We ran PBEsol on Ta2Nb5 (space group I4/mmm) and found that its cell volume V is 245.6 Å³ and its number of atoms in the cell is 14. We ran SevenNet-l3i5+D3(BJ) (machine-learned potential) on Pb2SnTiO6 (space group P4mm) and found that its cell volume V is 134.0 Å³, its number of formula units Z is 1 and its volume per atom is 13.40 Å³. We ran r2SCAN on RbNaCrO4 (space group P3) and found that its cell volume V (14 atoms) is 223.9 Å³ and its volume per atom is 15.99 Å³. We ran LDA on Ga2Al2N3As (space group Cm) and found that its cell volume V is 209.1 Å³ and its number of formula units Z is 2.